{"formula": "NiZnAl4", "sg": "P4/mmm, No. 123", "xc": "r2SCAN meta-GGA", "volume [Å³/atom]": 16.0}